DFT results

- Li2ScIO6 (space group R3): HSE06 calculated minimum direct energy gap 4.95 eV, bandgap calculated with spin–orbit coupling (SOC) 4.67 eV, calculated lowest direct bandgap including spin-orbit interaction 4.95 eV
- Mg2InSbN4 (space group Pmn2_1): GW (G0W0 from r2SCAN) calculated minimum direct energy gap 2.52 eV, Z factor at the valence band edge 0.75, quasiparticle weight at the conduction band minimum 0.80, bandgap calculated with spin–orbit coupling (SOC) 2.52 eV, calculated lowest direct bandgap including spin-orbit interaction 2.52 eV
- thallium tin fluoride Tl2SnF6 (space group P-3m1): r²SCAN principal EFG component V_zz at the Tl site -0.128 ×10²¹ V/m², electric field gradient asymmetry η at the thallium nucleus 0.00, principal EFG component V_zz at the Sn site 2.62 ×10²¹ V/m², electric field gradient asymmetry η at the tin nucleus 0.00, principal EFG component V_zz at the F site 10.9 ×10²¹ V/m², electric field gradient asymmetry η at the fluorine nucleus 0.14
- chromium vanadium oxide CrVO3 (space group P1): r2SCAN+U C24 1.5 GPa, C25 -0.1 GPa, C26 -0.6 GPa, C34 9.2 GPa, C35 4.5 GPa, C36 4.1 GPa